{"formula": "anatase TiO2", "sg": "I41/amd", "case": "F on O's site next to N on O's site", "xc": "r²SCAN", "binding energy Eb for F(O)^1+ + N(O)^1- → (F(O)-N(O))^0 (positive = bound) [eV]": 0.12}
{"formula": "Zn5Au2Ag", "sg": "I4/mmm, No. 139", "xc": "r²SCAN", "free-carrier plasma frequency [eV]": 8.43, "rms Fermi velocity ⟨v_F²⟩^(1/2) [×10⁵ m/s]": 13.7, "λ × ρ0 [×10⁻¹⁶ Ω m²]": 9.80, "plasma frequency along the direction where it is lowest [eV]": 7.84, "maximum Drude plasma frequency [eV]": 8.70, "ρλ product along the best axis [×10⁻¹⁶ Ω m²]": 9.28}
{"formula": "AlGa2As3", "sg": "P3m1, No. 156", "xc": "HSE", "theoretical VBM–CBM gap [eV]": 1.7}
{"formula": "Sc3Rh2Al", "sg": "P4/mmm", "xc": "r²SCAN", "principal component of the electric field gradient at the rhodium site [×10²¹ V/m²]": -2.61, "EFG asymmetry parameter η at the Rh site": 0.00, "principal component of the electric field gradient at the aluminum site [×10²¹ V/m²]": 0.11, "EFG asymmetry parameter η at the Al site": 0.00, "Al quadrupolar coupling magnitude [MHz]": 0.401, "position of the highest-frequency peak in the aluminum NQR spectrum [MHz]": 0.120}
{"formula": "ordered Hg0.5Zn0.5S", "sg": "R3m, No. 160", "xc": "GGA-PBEsol", "min. optical phonon freq. at Γ (imag. as negative) [1/cm]": 38.39, "mean phonon thermal conductivity κph at a temperature of 300 K [W/(m·K)]": 2.413, "lattice contribution to the thermal conductivity normal to the c axis at 300 K [W/(m·K)]": 2.728, "average lattice thermal conductivity of the isotopically pure crystal at 300 K [W/(m·K)]": 2.455}
{"formula": "MoGaO3", "sg": "R-3, No. 148", "xc": "r²SCAN+U", "magnetisation μ0M [T]": 0.00, "lowest energy among non-FM spin configurations, referenced to FM [meV per magnetic atom]": -314}
{"formula": "AgK4Rb3Br8", "sg": "C2/m, No. 12", "xc": "HSE", "theoretical Eg (with SOC) [eV]": 4.19}
{"formula": "CoNi3Be5", "sg": "Cmmm", "xc": "r²SCAN", "formation energy [eV/atom]": -0.4}
{"formula": "PbSrS2", "sg": "P4/mmm, No. 123", "xc": "r²SCAN+rVV10", "shear modulus [GPa]": 32, "Young's modulus E [GPa]": 81}
{"formula": "SnIr7", "sg": "Fm-3m, No. 225", "xc": "r²SCAN", "shear modulus [GPa]": 184, "Young's modulus E [GPa]": 466}
{"formula": "VNiO4", "sg": "Imma, No. 74", "xc": "r²SCAN+U", "3d-projected electron count per Ni site in the occupied bands": 8.0, "centroid of the occupied Ni 3d PDOS (E_VBM = 0) [eV]": -3.70, "3d-projected electron count per V site in the occupied bands": 2.9, "centroid of the occupied V 3d PDOS (E_VBM = 0) [eV]": -4.02, "2p-projected electron count per O site in the occupied bands": 4.8, "centroid of the occupied O 2p PDOS (E_VBM = 0) [eV]": -3.28}
{"formula": "Ti(0001) on top of YAlO3(001)", "xc": "r²SCAN+rVV10", "equilibrium interfacial distance d0 [Å]": 1.56}
{"formula": "Co3Pa", "sg": "P6_3/mmc, No. 194", "xc": "r²SCAN", "formation energy [eV/atom]": -0.1}
{"formula": "IrCo4Hf", "sg": "F-43m, No. 216", "xc": "r²SCAN", "first-neighbor distance r(Co–Co) [Å]": 2.38, "first-neighbor distance r(Co–Ir) [Å]": 2.79, "first-neighbor distance r(Hf–Co) [Å]": 2.79}
{"formula": "Tl2SbSe3", "sg": "C2/m, No. 12", "xc": "r²SCAN+rVV10", "CIE 1976 lightness": 78, "CIELAB a* (+ red, − green)": -2, "colour coordinate b*": -4, "chroma in the CIE L*a*b* colour space": 4}
{"formula": "CoSe", "sg": "R3m, No. 160", "case": "Bi atom occupying a Se lattice site (BiSe), substitution level 1/15", "xc": "HSE", "energy of substitution [eV]": 1.6}
{"formula": "Co2Y2B2C", "sg": "C2/m, No. 12", "xc": "r²SCAN", "ratio of absorption cross-section to particle volume for a small sphere suspended in water at wavelengths of 400 to 700 nm [μm²/μm³]": 15, "ratio of absorption cross-section to particle volume for a small sphere suspended in water at wavelengths of 700 to 1350 nm [μm²/μm³]": 5.9}
{"formula": "Ge3SCl4", "sg": "Cc, No. 9", "xc": "r²SCAN+rVV10", "centroid of the occupied Cl 3p PDOS (E_VBM = 0) [eV]": -2.74}
{"formula": "Zn4Hg3CdSe8", "sg": "P3m1, No. 156", "xc": "r²SCAN", "remark": "doubtful: the gap is so narrow that the bands may be inverted", "CBM effective mass [m0]": 0.04}
{"formula": "V2Nb2BaO11", "sg": "R-3m, No. 166", "case": "n-type conduction", "xc": "HSE06 + spin-orbit coupling", "(PF/τ)_max (300 K, abs(S) ≥ 100 μV/K) [×10¹⁰ W/(m K² s)]": 7.7}
{"formula": "amorphous Lu50Ta50 oxide", "xc": "r²SCAN+rVV10", "remark": "a learned potential made the glass", "average Lu Born effective charge Z* [e]": 3.85, "average O Born effective charge Z* [e]": -2.33, "average Ta Born effective charge Z* [e]": 5.50}
{"formula": "VCaNa2Cl6", "sg": "R3, No. 146", "xc": "r²SCAN+U", "ΔE_hull [meV atom⁻¹]": 27, "density [g/cm3]": 2.40}
{"formula": "ZrTi2Sr3O9", "sg": "P-3m1, No. 164", "xc": "r²SCAN", "min. optical phonon freq. at Γ (imag. as negative) [1/cm]": 43.97, "orientationally averaged electronic relative permittivity εr,∞": 5.059, "isotropically averaged refractive index n(λ → ∞)": 2.249, "birefringence (ne − no)": -0.003}
{"formula": "CaLi4As2", "sg": "R-3m, No. 166", "xc": "r²SCAN", "energy offset between the first and second valence bands [eV]": 0.00}